First-principles data

Calculations on spinel ZnIn2O4 in Fd-3m with r²SCAN+U yield a magnetic moment of 0.00 μB/formula unit.

Calculations on ZrTaNi₂Si₄ in P4mm with revTPSS (remark: another spin order may be lower) yield a magnetic moment per formula unit of 0.83 μB.

Calculations on Mg2InSbN4 in Pmn21 with DFT-r2SCAN yield a total magnetic moment of 0.00 μB per formula unit.

With r²SCAN+rVV10, we obtain for K₂RhC₆Sb₂ in P3̄m1 a total spin moment of 0.00 μB per formula unit.

Calculations on Ge₃Si₄H₂Se₃Cl₆ in P2₁/c with r²SCAN+rVV10 yield a magnetic moment per formula unit of 0.00 μB.

With DFT-r2SCAN, we obtain for kotulskite (palladium monotelluride) in P6₃/mmc a total spin moment of 0.00 μB/formula unit.

Calculations on KRbMnF₅ in Pmmm with B3PW91 (remark: another spin order may be lower) yield a magnetic moment per formula unit of 4.0 μB.

Calculations on Co7Ni2 in P-31m with DFT-PBEsol yield a net moment per formula unit of 12.54 μB.